Simulation summary

Ga2SrAs2O7 in No. 155, element: O | r2SCAN, harmonic | ratio of the lowest phonon gap's upper edge to its lower (1 if there is no gap) by r2SCAN: 1.61 | zero-point energy by r2SCAN: 64.7 meV per atom | mean frequency of O's vibrations by r2SCAN: 439 cm⁻¹ | mean force constant of O by r2SCAN: 244 N/m